Computed values

## ordered SrTe0.25S0.75 [Pm-3m]
WC results
remark: doubtful: it includes the strain energy of another functional's geometry
E_mix (ref. SrS and SrTe, both Fm-3m): 85.03 meV/atom